ZnBe2Te3 (Cc), at 300 K; DFT-r2SCAN; cubic forces at classical thermal displacements percent of harmonic: 18; four phonon percent of heat carrying phonons scattering: 7; tunnelling percent of conductivity: 1